At the rVV10 level, tantalum(IV) selenide [#166] (-1.5% [11-20] uniaxial strain) shows a near-Fermi-level density of states (DOS, window half-width ≈ 0.2 eV) of 0.567 states/eV per atom, an average v<sub>F</sub> of 4.805 10⁵ m/s, a strain-induced change in total energy of 1.834 meV/atom and a σ<sub>uniaxial</sub> (tensile > 0) of -1.716 GPa.
According to PBEsol, RhCo<sub>7</sub> [#187] ((11-20) biaxial strain, ε<sub>∥</sub> = +2.4%, ε<sub>⊥</sub> = 0) has a near-Fermi-level density of states (DOS, window half-width ≈ 0.2 eV) of 0.943 states/eV per atom, a spin polarization around the Fermi energy of -55.78 %, a highest spin moment of any atom of 1.778 μB, a strain-induced change in total energy of 20.77 meV/atom and a mean in-plane stress σ<sub>∥</sub> (positive = tensile) of 12.10 GPa.
According to LDA, Rh<sub>2</sub>NiAl<sub>3</sub> [#123] has a near-Fermi-level density of states (DOS, window half-width ≈ 0.2 eV) of 0.417 states/eV per atom.
According to MS-PBEl, PtMo<sub>2</sub>Se<sub>2</sub>Te<sub>4</sub> [#187] ((0001) biaxial strain, ε<sub>∥</sub> = +2%, ε<sub>⊥</sub> = 0) has a near-Fermi-level density of states (DOS, window half-width ≈ 0.2 eV) of 0.346 states/eV per atom.
According to r²SCAN, RhCo5Ni4 [P3m1] has a near-Fermi-level density of states (DOS, window half-width ≈ 0.2 eV) of 0.796 states/eV per atom, a spin polarization around the Fermi energy of -63.10 % and a highest spin moment of any atom of 2.009 μB.
According to HSE06, LaLuZrGa<sub>2</sub> [#119] (at p = 4 GPa) has a near-Fermi-level density of states (DOS, window half-width ≈ 0.2 eV) of 0.811 states/eV per atom.
At the HSE06 level, PdCuGa<sub>4</sub> [#123] shows a near-Fermi-level density of states (DOS, window half-width ≈ 0.2 eV) of 0.271 states/eV per atom.
At the HSE06 level, HfV<sub>2</sub>TaC<sub>4</sub> [#25] shows a near-Fermi-level density of states (DOS, window half-width ≈ 0.2 eV) of 0.275 states/eV per atom.
According to HISS, Nb<sub>5</sub>Cr [#65] has a near-Fermi-level density of states (DOS, window half-width ≈ 0.2 eV) of 0.906 states/eV per atom.
According to r²SCAN, Ti<sub>3</sub>Co [#71] has a near-Fermi-level density of states (DOS, window half-width ≈ 0.2 eV) of 1.086 states/eV per atom and an average v<sub>F</sub> of 2.546 10⁵ m/s.
At the r²SCAN level, ZrTi5AlP2 [Amm2] (on the lattice of ZrTi5AlAs2) shows a near-Fermi-level density of states (DOS, window half-width ≈ 0.2 eV) of 0.451 states/eV per atom.
At the PBEsol level, AuPt2Zn [P4/mmm] shows a near-Fermi-level density of states (DOS, window half-width ≈ 0.2 eV) of 0.744 states/eV per atom, an average v<sub>F</sub> of 4.269 10⁵ m/s, a Voigt–Reuss–Hill shear modulus of 60.87 GPa, an E<sub>VRH</sub> of 166.8 GPa, an elastic stiffness c11 of 263.5 GPa and an elastic stiffness c12 of 191.5 GPa.